{"formula": "CaY2HfO6", "sg": "R3, no. 146", "xc": "DFT-r2SCAN", "nearest neighbours (Hf–O) [Å]": 2.06, "nearest neighbours (Y–O) [Å]": 2.20, "nearest neighbours (Ca–O) [Å]": 2.28}
{"formula": "Pu2N2Te", "sg": "I4/mmm, no. 139", "xc": "DFT-r2SCAN", "nearest neighbours (Pu–N) [Å]": 2.25, "nearest neighbours (Pu–Te) [Å]": 3.45}
{"formula": "La(H2PO2)3", "sg": "P-1, no. 2", "xc": "DFT-r2SCAN", "nearest neighbours (H–P) [Å]": 1.40, "nearest neighbours (P–O) [Å]": 1.51, "nearest neighbours (La–O) [Å]": 2.45}
{"formula": "Rb6HgO4", "sg": "P6_3mc, no. 186", "xc": "DFT-r2SCAN", "nearest neighbours (Hg–O) [Å]": 2.27, "nearest neighbours (Rb–O) [Å]": 2.78}
{"formula": "Sc4AuC2As", "sg": "P-6m2, no. 187", "xc": "DFT-r2SCAN", "nearest neighbours (Sc–C) [Å]": 2.28, "nearest neighbours (Sc–As) [Å]": 2.76, "nearest neighbours (Sc–Au) [Å]": 2.92}
{"formula": "Cs4Tl3AgBr8", "sg": "R-3m, no. 166", "xc": "r2SCAN+rVV10", "nearest neighbours (Ag–Br) [Å]": 3.04, "nearest neighbours (Tl–Br) [Å]": 3.28, "nearest neighbours (Cs–Br) [Å]": 3.51}
{"formula": "RbNiBr3", "sg": "P6_3/mmc, no. 194", "xc": "r2SCAN+U+rVV10", "nearest neighbours (Ni–Br) [Å]": 2.56, "nearest neighbours (Rb–Br) [Å]": 3.64}
{"formula": "Y2MgCo5B2", "sg": "P4/mbm, no. 127", "xc": "DFT-r2SCAN", "nearest neighbours (Co–B) [Å]": 2.08, "nearest neighbours (Y–B) [Å]": 2.67, "nearest neighbours (Mg–Co) [Å]": 2.73}
{"formula": "LaPdSb", "sg": "P6_3mc, no. 186", "xc": "r2SCAN+rVV10", "nearest neighbours (Pd–Sb) [Å]": 2.67, "nearest neighbours (La–Pd) [Å]": 3.25}
{"formula": "TaNb", "sg": "P21/m", "xc": "DFT-r2SCAN", "nearest neighbours (Ta–Nb) [Å]": 2.83}
{"formula": "FrCoCl3", "sg": "P6_3/mmc, no. 194", "xc": "r2SCAN+U+rVV10", "nearest neighbours (Co–Cl) [Å]": 2.46, "nearest neighbours (Fr–Cl) [Å]": 3.64}
{"formula": "La5Pt2N2", "sg": "Ima2, no. 46", "xc": "r2SCAN+rVV10", "nearest neighbours (La–N) [Å]": 2.34, "nearest neighbours (La–Pt) [Å]": 2.93}
{"formula": "YRu", "sg": "Pm-3m", "xc": "DFT-r2SCAN", "nearest neighbours (Y–Ru) [Å]": 2.94}
{"formula": "C23H24Cl2CoN5O2P", "sg": "P1, no. 1", "xc": "r2SCAN+rVV10", "nearest neighbours (P–O) [Å]": 1.50, "nearest neighbours (Co–O) [Å]": 1.98, "nearest neighbours (Co–Cl) [Å]": 2.30}
{"formula": "ordered Hf0.5Ti0.5Ir3", "sg": "P4/mmm, no. 123", "xc": "DFT-r2SCAN", "nearest neighbours (Ir–Ir) [Å]": 2.69, "nearest neighbours (Ti–Ir) [Å]": 2.72, "nearest neighbours (Hf–Ir) [Å]": 2.76}
{"formula": "BaF3", "sg": "Pmmn", "xc": "DFT-r2SCAN", "nearest neighbours (F–F) [Å]": 1.93, "nearest neighbours (Ba–F) [Å]": 2.61}